- Li₂MnTiO₄ (I4̄m2): r2SCAN+U E_hull 57 meV atom⁻¹, mass per unit volume 3.91 g/cm³
- Rb4Pu3HfSe8 (R-3m): r2SCAN+rVV10 E_form -1.74 eV atom⁻¹